DFT results

Crystal	Symmetry	Theory	Result
NaScO2	I41/amd	MACE-MPA-0 (machine-learned potential)	unit cell volume 187.4 Å³; number of formula units Z 4; volume per atom 11.71 Å³
Hg₄CdSe₅	I-4, No. 82	Stillinger-Weber (force field)	unit cell volume (20 atoms) 561.1 Å³
In₃S₂	C2/m, No. 12	PET-OMAD-S (machine-learned potential)	unit cell volume 237.2 Å³; number of formula units Z 2; volume per atom 23.72 Å³
CaNa₂SiO₄	I-42m, No. 121	GGA-PBEsol	unit cell volume 201.5 Å³; number of formula units Z 2; volume per atom 12.59 Å³
Pt₅Mg₂Si₃	Cmc2₁, No. 36	r2SCAN+rVV10	unit cell volume (Z = 4) 604.0 Å³; volume per atom 15.10 Å³
Zn3In	I4/mmm	MACE-MPA-0 (machine-learned potential)	unit cell volume 290.3 Å³; number of formula units Z 4
ZnAg₂SiO₄	I-42m, No. 121	AM05	unit cell volume 204.1 Å³; number of formula units Z 2
ZnAg₂GeTe₄	I-4, No. 82	PET-OMat-S (machine-learned potential)	unit cell volume (16 atoms) 504.3 Å³; volume per atom 31.52 Å³